At the PET-OMat-S (machine-learned potential) level, SnY4S7 in P-3m1 (remark: doubtful: it includes the strain energy of another functional's geometry) shows a formation energy of -1.75 eV atom⁻¹.

At the r2SCAN meta-GGA level, orthorhombic ScNiAl4 in Pmma shows a formation energy of -0.47 eV atom⁻¹.